Computed values

Se in place of Si at the interface of WSi2(110) on Si(001), 1.12×10¹⁴ per cm² by DFT-HSE06 (remark: an idealized interface; the same calculation in r2SCAN failed its lab check) => E(Si site, interior of Si) − E(main interface site) 2.02 eV, E(Si site, 3rd atomic layer of Si) − E(main interface site) 0.51 eV, E(Si site, 1st atomic layer of Si) − E(main interface site) 0.00 eV, energy difference ΔE (Si site in the bulk-like region of WSi₂ minus main interfacial site) 2.80 eV
substitutional Sb on the Si site at the Y₃Si₅(0001)/Si(111) interface, incorporated dose: 1.3x10^14 at/cm2 by DFT-r2SCAN (remark: a lone dopant may differ; an idealized interface; this method failed its lab check) => E(Si site, interior of Si) − E(main interface site) 0.72 eV, E(Si site, 6th atomic layer of Si) − E(main interface site) 0.70 eV, E(Si site, 3rd atomic layer of Si) − E(main interface site) 0.69 eV, energy change on moving the impurity from the main interface site to a substitutional site in the second atomic layer of Si 0.52 eV, interstitial site energy at the interface, referenced to the main interface site 0.24 eV, E(Si site, 1st atomic layer of Si) − E(main interface site) 0.00 eV
TiN(001)/Si(001) interface with Sb substituted for Si, incorporated dose: 1.35x10^14 at/cm2 by DFT-HSE06 (remark: a nearly equal site gives another shift; a lone dopant may differ; an idealized interface; the same calculation in r2SCAN failed its lab check) => E(Si site, interior of Si) − E(main interface site) 1.31 eV, E(Si site, 3rd atomic layer of Si) − E(main interface site) 0.57 eV, E(Si site, 1st atomic layer of Si) − E(main interface site) 0.00 eV
P-for-Si substitution at the TiSi₂(111)/Si(001) interface, TiSi₂ in the C54 phase, incorporated dose: 1.12x10^14 at/cm2 by DFT-r2SCAN (remark: an idealized interface; this method failed its lab check) => ΔE(X_Si, bulk C54-TiSi₂), referenced to the main interface site 0.30 eV
Al replacing Si at the interface between Si(001) and SiO₂, abrupt interface structure, incorporated dose: 1.69x10^14 at/cm2 by DFT-r2SCAN (remark: energies inside the insulator are largely the cost of charging the slab; an idealized interface; this method failed its lab check) => E(Si site, interior of Si) − E(main interface site) 1.18 eV, E(Si site, 6th atomic layer of Si) − E(main interface site) 1.13 eV, E(Si site, 3rd atomic layer of Si) − E(main interface site) 1.10 eV, E(Si site, 1st atomic layer of Si) − E(main interface site) 0.00 eV, energy difference ΔE (Si site in the bulk-like region of SiO₂ minus main interfacial site) 1.96 eV
germanium impurity on the Si site at a graded Si(110)/SiO₂ interface, incorporated dose: 1.59x10^14 at/cm2 by DFT-HSE06 (remark: energies inside the oxide are probably several eV too high; an idealized interface; this method failed its lab check) => E(Si site, interior of Si) − E(main interface site) 0.11 eV, energy change on moving the impurity from the main interface site to a substitutional site in the second atomic layer of Si 0.00 eV, energy difference ΔE (Si site in the bulk-like region of SiO₂ minus main interfacial site) 3.87 eV
P in place of Si at the interface of NiSi(001) on Si(001), 1.12×10¹⁴ per cm² by DFT-r2SCAN (remark: the contact is strongly strained; an idealized interface; this method failed its lab check) => E(Si site, interior of Si) − E(main interface site) 0.90 eV, E(Si site, 7th Si atomic layer) − E(main interface site) 0.69 eV, E(Si site, 3rd atomic layer of Si) − E(main interface site) 0.17 eV, energy change on moving the impurity from the main interface site to a substitutional site in the second atomic layer of Si 0.02 eV, E(Si site, 1st atomic layer of Si) − E(main interface site) 0.00 eV, energy difference ΔE (Si site in the bulk-like region of NiSi minus main interfacial site) 0.89 eV
Tl in place of Ge at the interface of GaAs on Ge(110), 1.46×10¹⁴ per cm² by DFT-r2SCAN => E(Ge site, interior of Ge) − E(main interface site) 0.14 eV, E(Ge site, 4th atomic layer of Ge) − E(main interface site) 0.13 eV, energy change on moving the impurity from the main interface site to a substitutional site in the second atomic layer of Ge 0.11 eV, E(Ge site, 1st atomic layer of Ge) − E(main interface site) 0.00 eV
Pt substituting for Er at the Er₃Si₅(112̄1)/Si(001) interface, incorporated dose: 1.69x10^14 at/cm2 by DFT-r2SCAN (remark: another sort of site lies lower; an idealized interface; this method failed its lab check) => E(Si site, interior of Si) − E(main interface site) 1.25 eV, ΔE vs. main interface site (Si site, 3rd atomic layer of Er₃Si₅) -0.80 eV, site preference energy for Er substitution in the interface, measured from the main interface site 0.00 eV, ΔE vs. main interface site (Er site, 3rd atomic layer of Er₃Si₅) 0.23 eV, energy difference ΔE (Si site in the bulk-like region of Er₃Si₅ minus main interfacial site) -0.98 eV, energy difference ΔE (Er site in the bulk-like region of Er₃Si₅ minus main interfacial site) 0.45 eV
Si replacing Al, Ga or In at the interface of In₀.₅Al₀.₅P grown on (001) In₀.₅Ga₀.₅P, incorporated dose: 1.55x10^14 at/cm2 by DFT-r2SCAN => energy difference ΔE (Ga site in the bulk-like region of In₀.₅Ga₀.₅P minus main interfacial site) 0.23 eV, energy difference ΔE (In site in the bulk-like region of In₀.₅Ga₀.₅P minus main interfacial site) -0.01 eV, energy with respect to the principal interfacial site when replacing In in the eighth atomic plane of In₀.₅Ga₀.₅P -0.01 eV, site energy w.r.t. the main interface site (substituting for In, 4th In₀.₅Ga₀.₅P atomic layer) 0.00 eV, site energy w.r.t. the main interface site (substituting for Ga, 4th In₀.₅Ga₀.₅P atomic layer) 0.25 eV, energy at the In site in the second atomic layer of In₀.₅Ga₀.₅P relative to the main interface site 0.00 eV
substitutional Se on the Si site at the Sc₃Si₅(112̄0)/Si(001) interface, incorporated dose: 1.12x10^14 at/cm2 by DFT-HSE06 (remark: an idealized interface; the same calculation in r2SCAN failed its lab check) => E(Si site, interior of Si) − E(main interface site) 3.00 eV, E(Si site, 3rd atomic layer of Si) − E(main interface site) 2.59 eV, ΔE vs. main interface site (Si site, 3rd atomic layer of Sc₃Si₅) 0.00 eV, energy difference ΔE (Si site in the bulk-like region of Sc₃Si₅ minus main interfacial site) 0.71 eV
substitutional In on the Ge site at the NiGe(010)/Ge(001) interface, incorporated dose: 1.55x10^14 at/cm2 by DFT-r2SCAN (remark: an idealized interface; this method failed its lab check) => E(Ge site, interior of Ge) − E(main interface site) 0.84 eV, E(Ge site, 7th Ge atomic layer) − E(main interface site) 0.80 eV, E(Ge site, 3rd atomic layer of Ge) − E(main interface site) 0.60 eV, E(Ge site, 1st atomic layer of Ge) − E(main interface site) 0.00 eV, ΔE vs. main interface site (Ge site, 3rd atomic layer of NiGe) 0.12 eV, energy difference ΔE (Ge site in the bulk-like region of NiGe minus main interfacial site) 0.27 eV